First-principles data

A Mg-for-Sc substitution (Mg_Sc) in CaSc2S4 in Pnma (4c position, (x, y, z) = (0.06, 0.25, 0.39), growth chemical potentials minimizing the defect's E_form) was studied in r2SCAN with HSE06 band edges (remark: further charges may be stable), where its energy of formation for net charge +1 with the electron chemical potential at the VBM equals 1.08 eV and its energy of formation for net charge -1 with the electron chemical potential at the VBM equals 1.34 eV.
EuZrSi3O9 in P-6c2 was studied in DFT-r2SCAN, where its onset of opposite-spin states below the top of the valence band equals 4.30 eV and its spin splitting between the conduction band edges equals 0.18 eV.